Calculated properties

Mg3InGa2 in P4/mmm by DFT (r2SCAN) → energy above the ground-state hull 33 meV/atom, atomization energy per atom 2.33 eV/atom, density of states at the Fermi level 0.34 per eV per atom, bare electronic specific heat coefficient γ 4.74 mJ/(mol K²), ρ_calc 4.54 g/cm^3
intermetallic Au2ZrAl in Fm-3m by DFT (r2SCAN) → energy above the ground-state hull 39 meV/atom, atomization energy per atom 4.61 eV/atom, density of states at the Fermi level 0.30 per eV per atom, bare electronic specific heat coefficient γ 2.80 mJ/(mol K²), ρ_calc 11.78 g/cm^3, energy of formation including the spin-orbit interaction -0.604 eV/atom
lithium plutonium beryllium hydride (LiPuBe2H8) in P-3 by DFT (r2SCAN) → energy above the ground-state hull 10 meV/atom, atomization energy per atom 2.92 eV/atom, density of states at the Fermi level 0.05 per eV per atom, bare electronic specific heat coefficient γ 1.3 mJ/(mol K²), ρ_calc 4.21 g/cm^3, energy of formation including the spin-orbit interaction -0.311 eV/atom
intermetallic La2YAg2 in P4/mbm by DFT (r2SCAN) → energy above the ground-state hull 42 meV/atom, atomization energy per atom 3.74 eV/atom, density of states at the Fermi level 1.15 per eV per atom, bare electronic specific heat coefficient γ 13.55 mJ/(mol K²), ρ_calc 6.63 g/cm^3
Li2YbTaF8 in I-4 by DFT (r2SCAN) → energy above the ground-state hull 58 meV/atom, atomization energy per atom 5.15 eV/atom, density of states at the Fermi level 0.55 per eV per atom, bare electronic specific heat coefficient γ 15.5 mJ/(mol K²), ρ_calc 6.32 g/cm^3, energy of formation including the spin-orbit interaction -3.464 eV/atom
intermetallic CaLaPd4Sn2 in P-6m2 by DFT (r2SCAN) → energy above the ground-state hull 25 meV/atom, atomization energy per atom 4.43 eV/atom, density of states at the Fermi level 0.55 per eV per atom, bare electronic specific heat coefficient γ 10.32 mJ/(mol K²), ρ_calc 8.15 g/cm^3, energy of formation including the spin-orbit interaction -0.807 eV/atom
intermetallic HfIrCu4 in F-43m by DFT (r2SCAN) → energy above the ground-state hull 53 meV/atom, atomization energy per atom 5.14 eV/atom, density of states at the Fermi level 0.86 per eV per atom, bare electronic specific heat coefficient γ 12.12 mJ/(mol K²), ρ_calc 13.24 g/cm^3, energy of formation including the spin-orbit interaction -0.298 eV/atom
intermetallic Hf2Ga5 in P4/mbm by DFT (r2SCAN) → energy above the ground-state hull 113 meV/atom, atomization energy per atom 4.18 eV/atom, density of states at the Fermi level 0.61 per eV per atom, bare electronic specific heat coefficient γ 10.01 mJ/(mol K²), ρ_calc 9.14 g/cm^3, energy of formation including the spin-orbit interaction -0.338 eV/atom
intermetallic ScTiAu6 in Pmm2 by DFT (r2SCAN) → energy above the ground-state hull 27 meV/atom, atomization energy per atom 4.18 eV/atom, density of states at the Fermi level 0.34 per eV per atom, bare electronic specific heat coefficient γ 6.40 mJ/(mol K²), ρ_calc 15.19 g/cm^3, energy of formation including the spin-orbit interaction -0.544 eV/atom
Sc6SbAs2P3 in C2/m by DFT (r2SCAN) → energy above the ground-state hull 28 meV/atom, atomization energy per atom 5.09 eV/atom, density of states at the Fermi level 0.13 per eV per atom, bare electronic specific heat coefficient γ 3.7 mJ/(mol K²), ρ_calc 4.30 g/cm^3, energy of formation including the spin-orbit interaction -1.537 eV/atom
Sc3Sb2Te in Immm by r2SCAN+rVV10 → energy above the ground-state hull 14 meV/atom, atomization energy per atom 4.68 eV/atom, density of states at the Fermi level 0.37 per eV per atom, bare electronic specific heat coefficient γ 5.28 mJ/(mol K²), ρ_calc 5.57 g/cm^3, energy of formation including the spin-orbit interaction -1.223 eV/atom
Sr2CuZn4Ge3 in P-4m2 by DFT (r2SCAN) → energy above the ground-state hull 47 meV/atom, atomization energy per atom 2.88 eV/atom, density of states at the Fermi level 0.27 per eV per atom, bare electronic specific heat coefficient γ 6.5 mJ/(mol K²), ρ_calc 6.11 g/cm^3